Li2HgI4 (I-42m), external pressure of 0.5 GPa by PBEsol+D3(BJ) => frequency of the lowest Γ-point optical mode (negative values denote imaginary frequencies) 33.82 1/cm, mean electronic dielectric constant ε∞ 5.045, mean long-wavelength refractive index 2.246, signed birefringence (nε − nω) -0.103